We ran Meep, on r2SCAN on YRu3B2 [P6/mmm] and found that its wire-grid polarisation extinction ratio for 365 nm light is 32.7 dB and its TM transmittance of the wire-grid polarizer at 365 nm is 65 %.